{"compound": "tetragonal CuAl₃N₂S₂", "space_group": "P4̄m2", "method": "LAK", "cell volume (8 atoms) [Å³]": 113.7}